Calculated properties

We ran r2SCAN on NiIrCu2 (P4mm) and found that its states at Fermi level with spin-orbit coupling is 0.61 per eV per atom and its cohesive energy with spin-orbit coupling is 4.62 eV/atom. We ran r2SCAN on Au4In3Ge (Pmm2, No. 25) and found that its states at Fermi level with spin-orbit coupling is 0.29 per eV per atom.